Computed values

Rh6CoMo5 in Immm, No. 71 / r²SCAN / ΔEf -0.13 eV atom⁻¹
VHf3CN3 in I4mm, No. 107 / PBEsol (remark: not the ground state; without LO-TO splitting) / top zone-centre optical mode 658 1/cm
Fr5NbO4F2 in Amm2 / r²SCAN+rVV10 shifted to the HSE06 gap / real part of the refractive index for E ∥ a at 589 nm 1.75 / refractive index n along [010] at λ = 589 nm 1.76 / nc(589 nm) 1.75
Gd5Fe2B6 in R-3m / r²SCAN / B 2p electron count per atom (filled states) 2.5 / mean energy of the filled boron 2p states measured from the Fermi level -4.53 eV
ScBi3Se3Te3 in R3m, No. 160 / rVV10 / lowest zone-center optical phonon frequency (negative if imaginary) 17.42 1/cm
Cu5SiSb in P4/mmm, No. 123 / r²SCAN / energy width ΔE of the hyperbolic window 0.00 eV / average interband ε₂ between 800 and 2500 nm 14
PbSnGe2 in Pmn21, No. 31 / BEEF-vdW (remark: doubtful: it includes the strain energy of another functional's geometry) / energy relative to the ordered Pmc21 structure 1.083 meV per atom
CuAu-ordered In0.5Ga0.5P in P-4m2, No. 115, conduction electrons / HSE06 + spin-orbit coupling / (S²σ/τ)_max at T = 300 K subject to abs(S) ≥ 100 μV/K 1.5 ×10¹⁰ W/(m K² s) / (S²σ/τ)_max at T = 600 K subject to abs(S) ≥ 100 μV/K 18 ×10¹⁰ W/(m K² s)
NaCsS in P42/mmc, No. 131 / PBEsol / hole eff. mass (directional harmonic avg.) 1.708 m_0
double perovskite Ca2NaIO6, fluorine substituting for oxygen (F_O), 4e site (0.26, 0.73, 0.43), in equilibrium with the decomposition products of the host / r²SCAN with HSE06 band edges / ΔHf (EF = E_VBM + Eg/2) 1.48 eV
TlKO2 in R-3m, No. 166, nitrogen substituting for oxygen (N_O), Δμ at the growth limit of lowest defect ΔHf / r²SCAN with HSE06 band edges / ΔEf(q = +3) with the Fermi energy at the VBM 0.92 eV / ΔEf(q = +2) with the Fermi energy at the VBM 1.98 eV / ΔEf(q = 0) with the Fermi energy at the VBM 4.23 eV / ΔEf(q = -1) with the Fermi energy at the VBM 5.75 eV
Zr21Th6C26 in Fm-3m, No. 225 / PBEsol / ΔEf -0.69 eV atom⁻¹